Ba$_2$V$_2$O$_7$ (space group #2) | r²SCAN (remark: without LO-TO splitting) | top zone-centre optical mode: 942 cm⁻¹
Ti$_2$NbSi$_2$ (space group #127) | r²SCAN | 3d-projected local density of states at the Fermi level per eV per titanium atom: 0.65 | 4d-projected local density of states at the Fermi level per eV per niobium atom: 0.54 | 3p-projected local density of states at the Fermi level per eV per silicon atom: 0.094
K2LaPuO6 (space group Fm-3m) | r²SCAN | formation energy per atom: -2.69 eV atom⁻¹
HgCd$_4$STe$_4$ (space group #160) | HSEsol | atomic volume: 32.0 Å³ per atom
La$_3$Cu$_2$Au (space group #164) | r²SCAN | L*: 79 | CIELAB red-green coordinate a*: -8 | CIELAB b*: 6 | CIE 1976 a,b chroma: 10
PtS$_2$ (space group #166) | r2SCAN+rVV10 | F$_{vib}$(50 K): 46 meV atom⁻¹ | F$_{vib}$(100 K): 44 meV atom⁻¹ | F$_{vib}$(200 K): 31 meV atom⁻¹ | F$_{vib}$(298 K): 10 meV atom⁻¹ | F$_{vib}$(600 K): -97 meV atom⁻¹ | F$_{vib}$(1000 K): -297 meV atom⁻¹
Sc$_3$CoGa$_2$ (space group #123), (1 0 3) surface plane | r²SCAN | workfunction: 3.77 eV
BaCa$_2$As$_2$ (space group #164) | HSE06 | calculated E$_g$ (direct): 2.21 eV | calculated E$_g$^SOC: 2.01 eV
collinsite (Ca$_2$Mg(PO$_4$)$_2$·2H$_2$O), Mg antisite on the Ca site | r2SCAN with HSE06 band edges (remark: further charges may be stable) | ε(+/0) − E$_v$: 1.31 eV | E$_c$ − ε(+/0): 6.16 eV | ε(0/2−) − E$_v$: 7.32 eV
Zr$_3$RuOs$_2$B$_3$ (space group #51), (3 1 1) surface plane | r²SCAN | workfunction: 4.12 eV
CaCTeO$_5$ (space group #61) | r2SCAN shifted to the HSE06 gap | real part of the refractive index for E ∥ a at 589 nm: 1.85 | index of refraction for b-polarized light (589 nm): 1.95 | n (E ∥ c, λ = 589 nm): 1.91; vs experimental value: refractive index = 1.79 (mroseite, at 589 nm, least principal value), refractive index = 1.89 (mroseite, at 589 nm, greatest principal value)
InTe(100)/Ca$_4$Sb$_2$O(001) interface | r2SCAN+rVV10 (remark: this method failed a lab check: work of separation) | W$_{sep}$: 0.49 J m-2
Nb$_3$MoWAl (space group #8) | HSE12s | electronic density of states near the Fermi level (within about 0.4 eV): 0.639 states/eV per atom | Mo$_4$WAl–Nb$_4$WAl mixing energy (C2/m endmembers as reference): 0.330 meV atom⁻¹
Y2SnSe4 (space group C2/m), (30-1) surface, ending in 2 Se over Y | r2SCAN+rVV10 | shift of the outer Se atoms toward the vacuum, relative to the slab midplane: -0.09 Å
V$_5$Zn$_2$C$_3$ (space group #166) | r²SCAN | ε″ (interband, 3 eV): 14 | ε″ (interband, 5 eV): 11
KPbCoH$_6$ (space group #8) | HSE06 (remark: doubtful: it includes the strain energy of another functional's geometry) | formation energy per atom: -0.02 eV atom⁻¹
SrZn3 (space group R-3m) | PET-OMat-S (machine-learned potential) | atomic volume: 23.4 Å³ per atom
Ti$_4$O$_5$(001)/SiO$_2$(001) [I$\bar{4}$2d] interface | r2SCAN+rVV10 | smallest cross-interface atomic separation: 1.87 Å | interface dipole potential step ΔV: -6.10 eV
Mo$_5$RuAl$_2$ (space group #115), neutral Al antisite on the Ru site, 32-atom supercell, referenced to the pure elements | PET-MAD-S 1.6 (machine-learned potential) | E$_{form}$: 0.50 eV
Sc$_{12}$RuAl$_3$ (space group #123) | r²SCAN | 3d-projected local density of states at the Fermi level per eV per scandium atom: 0.81 | 4d-projected local density of states at the Fermi level per eV per ruthenium atom: 0.49 | 3p-projected local density of states at the Fermi level per eV per aluminum atom: 0.20
AgCu3O2 (space group R-3m), Zn on Cu's site | r2SCAN with HSE06 band edges (remark: further charges may be stable) | ε(+/0) − E$_v$: 1.34 eV | E$_c$ − ε(+/0): 0.61 eV
C$_{12}$H$_{20}$N$_2$O$_6$ (space group #2) | r2SCAN+rVV10 | G-modulus: 8.1 GPa | Young's modulus: 20.7 GPa | Poisson ratio: 0.28 | crystallographic density D$_x$: 1.49 g cm⁻³ | inverse volume compressibility: 13.5 GPa | elastic anisotropy index Aᵁ: 6.0
Cs$_2$Li$_{12}$Te$_7$ (space group #147) | r2SCAN+rVV10 | energy above the convex hull: 28 meV atom⁻¹ | energy of cohesion: 3.01 eV atom⁻¹ | crystallographic density D$_x$: 3.93 g cm⁻³ | formation energy E$_f$ calculated with spin–orbit coupling (SOC): -1.171 eV atom⁻¹
Ba$_2$CdB$_6$O$_{12}$ (space group #148) | r²SCAN | rms displacement of O along c at 298 K: 0.152 Å | O RMS displacement ⊥ c at 298 K: 0.088 Å
Ba$_2$HgO$_2$Br$_2$ (space group #12) | r2SCAN+rVV10 | G-modulus: 16.7 GPa | Young's modulus: 44.2 GPa | Poisson ratio: 0.32 | crystallographic density D$_x$: 6.10 g cm⁻³ | inverse volume compressibility: 40.1 GPa | elastic anisotropy index Aᵁ: 0.42
Ag$_2$GaAlS$_4$ (space group #82), Ga antisite on the Al site, in the growth regime where the defect forms most readily | r2SCAN with HSE06 band edges | defect formation energy of the 0 charge state for E$_F$ at the valence band edge: 0.01 eV
SrYO (space group #12) | r2SCAN+rVV10 | atomic volume: 32.4 Å³ per atom
Pd$_8$PtAl$_2$ (space group #12) | r²SCAN | single-crystal elastic constant C46: 8.5 GPa
Ca$_4$SbBr$_5$ (space group #12) | r2SCAN+rVV10 shifted to the HSE06 gap | calculated onset–gap separation (E$_{onset}$ − E$_{gap}$): 0.05 eV | energy at which direct absorption first reaches 10 per micrometre: 3.44 eV | direct-transition absorption coefficient α(589 nm): 3.8 per μm | η$_{max}$ of an ideal 0.5 μm thick solar cell (direct transitions only): 20.2 %
amorphous Si45Y35B20 oxynitride with 50% N | r²SCAN (remark: a learned potential made the glass) | static dielectric constant: 11.9
Ga$_4$As$_3$Bi (space group #215) | LDA | formation energy per atom: -0.19 eV atom⁻¹
Pd$_5$InSe (space group #123), (1 0 1) surface plane, Pd-terminated, with Pd and InSe beneath | r²SCAN | workfunction: 4.52 eV